With DFT-r2SCAN, we obtain for Zr6MoBi2 (No. 189) an unscreened free-electron (Drude) plasma energy of 2.36 eV, a minimum unscreened ħω_p over polarizations of 1.86 eV, an energy of the lowest plasmon mode of 16.84 eV, a solar energy absorption of an opaque layer of 43 %, a T_lum (film thickness 10 nm) of 22 % and a width of the photon-energy range with hyperbolic dispersion of 0.00 eV.

With DFT-r2SCAN, we obtain for Ba2Ni2In3 (No. 12) an unscreened free-electron (Drude) plasma energy of 3.10 eV, a minimum unscreened ħω_p over polarizations of 2.57 eV, an energy of the lowest plasmon mode of 10.18 eV, a localized surface plasmon resonance quality factor −ε_1/ε_2 at 633 nm of 0.01, a solar energy absorption of an opaque layer of 45 % and a T_lum (film thickness 10 nm) of 30 %.

Calculations on ScTaGa (No. 129) with DFT-r2SCAN yield an unscreened free-electron (Drude) plasma energy of 3.66 eV, a minimum unscreened ħω_p over polarizations of 0.92 eV, an energy of the lowest plasmon mode of 16.70 eV, a localized surface plasmon resonance quality factor −ε_1/ε_2 at 633 nm of 0.22, a solar energy absorption of an opaque layer of 43 % and a T_lum (film thickness 10 nm) of 24 %.

Calculations on Ca2CuAu2 (No. 71) with DFT-r2SCAN yield an unscreened free-electron (Drude) plasma energy of 5.20 eV, a minimum unscreened ħω_p over polarizations of 4.18 eV, an energy of the lowest plasmon mode of 8.42 eV, a localized surface plasmon resonance quality factor −ε_1/ε_2 at 633 nm of 1.8, a solar energy absorption of an opaque layer of 31 % and a T_lum (film thickness 10 nm) of 52 %.

Calculations on V5Cr3 (No. 123) with DFT-r2SCAN yield an unscreened free-electron (Drude) plasma energy of 6.28 eV, a minimum unscreened ħω_p over polarizations of 5.39 eV, an energy of the lowest plasmon mode of 10.67 eV, a solar energy absorption of an opaque layer of 39 %, a T_lum (film thickness 10 nm) of 14 % and a width of the photon-energy range with hyperbolic dispersion of 0.00 eV.

Calculations on Sr4Ag3In (No. 25) with DFT-r2SCAN yield an unscreened free-electron (Drude) plasma energy of 3.09 eV, a minimum unscreened ħω_p over polarizations of 2.47 eV, an energy of the lowest plasmon mode of 8.81 eV, a localized surface plasmon resonance quality factor −ε_1/ε_2 at 633 nm of 0.84, a solar energy absorption of an opaque layer of 35 % and a T_lum (film thickness 10 nm) of 47 %.

With DFT-r2SCAN, we obtain for SrGa6 (P4/mmm) an unscreened free-electron (Drude) plasma energy of 5.19 eV, a minimum unscreened ħω_p over polarizations of 3.03 eV, an energy of the lowest plasmon mode of 13.24 eV, a localized surface plasmon resonance quality factor −ε_1/ε_2 at 633 nm of 0.12, a solar energy absorption of an opaque layer of 37 % and a T_lum (film thickness 10 nm) of 17 %.

Calculations on Mg2Ag5Zn5 (No. 12) with DFT-r2SCAN yield an unscreened free-electron (Drude) plasma energy of 7.29 eV, a minimum unscreened ħω_p over polarizations of 6.71 eV, an energy of the lowest plasmon mode of 9.19 eV, a localized surface plasmon resonance quality factor −ε_1/ε_2 at 633 nm of 0.98, a solar energy absorption of an opaque layer of 21 % and a T_lum (film thickness 10 nm) of 23 %.

Calculations on Ti2Nb3Sn2 (No. 12) with DFT-r2SCAN yield an unscreened free-electron (Drude) plasma energy of 2.61 eV, a minimum unscreened ħω_p over polarizations of 2.24 eV, an energy of the lowest plasmon mode of 18.42 eV, a solar energy absorption of an opaque layer of 43 %, a T_lum (film thickness 10 nm) of 20 % and a width of the photon-energy range with hyperbolic dispersion of 0.00 eV.

With DFT-r2SCAN, we obtain for NbAgZn6 (P4/mmm) an unscreened free-electron (Drude) plasma energy of 4.94 eV, a minimum unscreened ħω_p over polarizations of 3.93 eV, an energy of the lowest plasmon mode of 13.93 eV, a solar energy absorption of an opaque layer of 43 %, a T_lum (film thickness 10 nm) of 20 % and a width of the photon-energy range with hyperbolic dispersion of 0.00 eV.

Calculations on MnRuIrAl (No. 216) with DFT-r2SCAN yield an unscreened free-electron (Drude) plasma energy of 3.85 eV, an energy of the lowest plasmon mode of 19.95 eV, a solar energy absorption of an opaque layer of 46 %, a T_lum (film thickness 10 nm) of 18 % and an interband ε_2 averaged over 800–2500 nm of 22.

With DFT-r2SCAN, we obtain for Ir3Zn7 (No. 12) an unscreened free-electron (Drude) plasma energy of 4.90 eV, a minimum unscreened ħω_p over polarizations of 3.95 eV, an energy of the lowest plasmon mode of 15.96 eV, a localized surface plasmon resonance quality factor −ε_1/ε_2 at 633 nm of 0.28, a solar energy absorption of an opaque layer of 41 % and a T_lum (film thickness 10 nm) of 32 %.

With DFT-r2SCAN, we obtain for Ti4TaCo5 (No. 123) an unscreened free-electron (Drude) plasma energy of 3.89 eV, a minimum unscreened ħω_p over polarizations of 3.29 eV, an energy of the lowest plasmon mode of 16.18 eV, a solar energy absorption of an opaque layer of 48 %, a T_lum (film thickness 10 nm) of 21 % and a width of the photon-energy range with hyperbolic dispersion of 0.00 eV.

Calculations on Sc4C5 (No. 55) with DFT-r2SCAN yield an unscreened free-electron (Drude) plasma energy of 3.50 eV, a minimum unscreened ħω_p over polarizations of 2.90 eV, an energy of the lowest plasmon mode of 11.19 eV, a solar energy absorption of an opaque layer of 58 %, a T_lum (film thickness 10 nm) of 48 % and a width of the photon-energy range with hyperbolic dispersion of 0.00 eV.

With DFT-r2SCAN, we obtain for YAu6Zn6 (P6/mmm) an unscreened free-electron (Drude) plasma energy of 4.83 eV, a minimum unscreened ħω_p over polarizations of 4.48 eV, an energy of the lowest plasmon mode of 11.49 eV, a localized surface plasmon resonance quality factor −ε_1/ε_2 at 633 nm of 0.79, a solar energy absorption of an opaque layer of 28 % and a T_lum (film thickness 10 nm) of 21 %.

With DFT-r2SCAN, we obtain for V7Si (No. 139) an unscreened free-electron (Drude) plasma energy of 3.83 eV, a minimum unscreened ħω_p over polarizations of 3.38 eV, an energy of the lowest plasmon mode of 20.56 eV, a solar energy absorption of an opaque layer of 39 %, a T_lum (film thickness 10 nm) of 23 % and a width of the photon-energy range with hyperbolic dispersion of 0.00 eV.

Calculations on Sc4Ni2PtZn (No. 166) with DFT-r2SCAN yield an unscreened free-electron (Drude) plasma energy of 3.60 eV, an energy of the lowest plasmon mode of 13.34 eV, a localized surface plasmon resonance quality factor −ε_1/ε_2 at 633 nm of 0.13, a solar energy absorption of an opaque layer of 42 %, a T_lum (film thickness 10 nm) of 42 % and a width of the photon-energy range with hyperbolic dispersion of 0.00 eV.

Calculations on PtAg5 (No. 65) with DFT-r2SCAN yield an unscreened free-electron (Drude) plasma energy of 6.79 eV, a minimum unscreened ħω_p over polarizations of 6.41 eV, a localized surface plasmon resonance quality factor −ε_1/ε_2 at 633 nm of 1.0, a solar energy absorption of an opaque layer of 26 %, a T_lum (film thickness 10 nm) of 38 % and a width of the photon-energy range with hyperbolic dispersion of 0.00 eV.

Calculations on Y6Bi3Sb2Se (C2/m) with r2SCAN+rVV10 yield an unscreened free-electron (Drude) plasma energy of 3.04 eV, a minimum unscreened ħω_p over polarizations of 2.98 eV, an energy of the lowest plasmon mode of 0.73 eV, a width of the transparency window above the plasmon of 0.00 eV, a solar energy absorption of an opaque layer of 62 % and a T_lum (film thickness 10 nm) of 36 %.

Calculations on BaAgGe2 (Cmcm) with DFT-r2SCAN yield an unscreened free-electron (Drude) plasma energy of 4.18 eV, a minimum unscreened ħω_p over polarizations of 2.44 eV, an energy of the lowest plasmon mode of 11.51 eV, a solar energy absorption of an opaque layer of 46 %, a T_lum (film thickness 10 nm) of 40 % and a width of the photon-energy range with hyperbolic dispersion of 0.00 eV.

Calculations on SrCuZn (No. 12) with DFT-r2SCAN yield an unscreened free-electron (Drude) plasma energy of 4.29 eV, a minimum unscreened ħω_p over polarizations of 2.82 eV, an energy of the lowest plasmon mode of 10.41 eV, a localized surface plasmon resonance quality factor −ε_1/ε_2 at 633 nm of 0.82, a solar energy absorption of an opaque layer of 32 % and a T_lum (film thickness 10 nm) of 41 %.

With DFT-r2SCAN, we obtain for BaAg9In2 (No. 166) an unscreened free-electron (Drude) plasma energy of 4.36 eV, a minimum unscreened ħω_p over polarizations of 4.10 eV, an energy of the lowest plasmon mode of 8.36 eV, a localized surface plasmon resonance quality factor −ε_1/ε_2 at 633 nm of 1.5, a solar energy absorption of an opaque layer of 25 % and a T_lum (film thickness 10 nm) of 37 %.

Calculations on Mg5Si3 (I4/mcm) with DFT-r2SCAN yield an unscreened free-electron (Drude) plasma energy of 3.35 eV, a minimum unscreened ħω_p over polarizations of 2.43 eV, an energy of the lowest plasmon mode of 14.45 eV, a solar energy absorption of an opaque layer of 44 %, a T_lum (film thickness 10 nm) of 15 % and a width of the photon-energy range with hyperbolic dispersion of 0.00 eV.

With DFT-r2SCAN, we obtain for Ti3NbIr2 (No. 65) an unscreened free-electron (Drude) plasma energy of 4.30 eV, a minimum unscreened ħω_p over polarizations of 3.42 eV, an energy of the lowest plasmon mode of 11.46 eV, a localized surface plasmon resonance quality factor −ε_1/ε_2 at 633 nm of 0.15, a solar energy absorption of an opaque layer of 37 % and a T_lum (film thickness 10 nm) of 13 %.

With DFT-r2SCAN, we obtain for ScMgZn (No. 194) an unscreened free-electron (Drude) plasma energy of 4.46 eV, a minimum unscreened ħω_p over polarizations of 4.16 eV, an energy of the lowest plasmon mode of 13.03 eV, a solar energy absorption of an opaque layer of 43 %, a T_lum (film thickness 10 nm) of 28 % and a width of the photon-energy range with hyperbolic dispersion of 0.00 eV.

With DFT-r2SCAN, we obtain for ZrCu9In2 (No. 166) an unscreened free-electron (Drude) plasma energy of 4.11 eV, a minimum unscreened ħω_p over polarizations of 3.71 eV, an energy of the lowest plasmon mode of 12.79 eV, a localized surface plasmon resonance quality factor −ε_1/ε_2 at 633 nm of 0.59, a solar energy absorption of an opaque layer of 30 % and a T_lum (film thickness 10 nm) of 23 %.

Calculations on La4PdPtI2 (No. 10) with r2SCAN+rVV10 yield an unscreened free-electron (Drude) plasma energy of 2.52 eV, a minimum unscreened ħω_p over polarizations of 0.90 eV, an energy of the lowest plasmon mode of 9.66 eV, a solar energy absorption of an opaque layer of 56 %, a T_lum (film thickness 10 nm) of 51 % and a width of the photon-energy range with hyperbolic dispersion of 0.00 eV.

With r2SCAN+rVV10, we obtain for LaSnS (No. 129) an unscreened free-electron (Drude) plasma energy of 5.11 eV, a minimum unscreened ħω_p over polarizations of 1.49 eV, an energy of the lowest plasmon mode of 13.71 eV, a solar energy absorption of an opaque layer of 49 %, a T_lum (film thickness 10 nm) of 52 % and a width of the photon-energy range with hyperbolic dispersion of 0.51 eV.

With DFT-r2SCAN, we obtain for CaZn11Ga (No. 12) an unscreened free-electron (Drude) plasma energy of 5.82 eV, a minimum unscreened ħω_p over polarizations of 4.98 eV, an energy of the lowest plasmon mode of 12.23 eV, a localized surface plasmon resonance quality factor −ε_1/ε_2 at 633 nm of 0.62, a solar energy absorption of an opaque layer of 24 % and a T_lum (film thickness 10 nm) of 11 %.

With DFT-r2SCAN, we obtain for Pd2Pt2Au3 (C2/m) an unscreened free-electron (Drude) plasma energy of 4.99 eV, a minimum unscreened ħω_p over polarizations of 4.58 eV, a localized surface plasmon resonance quality factor −ε_1/ε_2 at 633 nm of 0.69, a solar energy absorption of an opaque layer of 29 %, a T_lum (film thickness 10 nm) of 25 % and a width of the photon-energy range with hyperbolic dispersion of 0.00 eV.

With DFT-r2SCAN, we obtain for SrPd3B (Pm-3m) an unscreened free-electron (Drude) plasma energy of 3.85 eV, an energy of the lowest plasmon mode of 12.75 eV, a solar energy absorption of an opaque layer of 47 %, a T_lum (film thickness 10 nm) of 25 % and an interband ε_2 averaged over 800–2500 nm of 20.

With DFT-r2SCAN, we obtain for Ca3Ag2Au2 (No. 65) an unscreened free-electron (Drude) plasma energy of 4.87 eV, a minimum unscreened ħω_p over polarizations of 4.57 eV, an energy of the lowest plasmon mode of 8.99 eV, a localized surface plasmon resonance quality factor −ε_1/ε_2 at 633 nm of 1.1, a solar energy absorption of an opaque layer of 32 % and a T_lum (film thickness 10 nm) of 48 %.